Within DFT-r2SCAN, ThRhP (P-3m1) is found to have an average volume per atom of 19.7 Å³ per atom.
Ge3 Ho1 Pd5 (Amm2, No. 38) was studied in a learned potential, quasi-harmonic to first order, on a structure that the potential relaxed and DFT didn't, where its direction-averaged linear CTE at 300 K (MLIP) equals 13.3 10⁻⁶/K, its average Grüneisen parameter at 300 K from a machine-learning potential equals 2.43, its constant-volume temperature derivative of pressure at 300 K from a machine-learned force field equals 6.00 MPa/K, its lattice thermal expansion coefficient (1/a)(da/dT) at 300 K with an ML potential equals 29.3 10⁻⁶/K, its linear thermal expansion coefficient along the b axis at 300 K from a machine-learned potential equals 15.5 10⁻⁶/K and its αc (300 K, MLIP) equals -4.8 10⁻⁶/K.
Cs2 He1 I6 Pd1 (Fm-3m, No. 225) was studied in r²SCAN+rVV10, where its density equals 5.02 g/cm3, its formation energy with respect to competing phases equals 18 meV atom⁻¹ and its E_coh per atom equals 2.30 eV/atom.
Within r²SCAN+rVV10, C6 Fe1 N6 Pb2 (P-3, No. 147) is found to have a static dielectric constant κ of 11.4.
B1 Ru1 Ti1 (P-62m, No. 189) was studied in DFT-PBEsol, where its room-temperature resistivity equals 63.8 μΩ·cm.
NaLa2Cu2Br2 (P-6m2) was studied in DFT-PBEsol, where its room-temperature resistivity equals 152.3 μΩ·cm.
Within r²SCAN+rVV10, Cl4 W1 (P21/c, No. 14) is found to have a density of 4.63 g/cm3, a formation energy with respect to competing phases of 123 meV atom⁻¹ and an E_coh per atom of 3.72 eV/atom. As measured, Cl4 W1 (C2/m) has a density of 4.62 g/cm³ (288 to 298 K) and a cohesive energy of 3.76 eV per atom (heats of formation).
ordered ZnS0.5Se0.5 (P3m1, No. 156) (-0.8% biaxial strain in the (0001) plane) was studied in DFT-PBEsol, where its calculated minimum direct band gap equals 1.466 eV.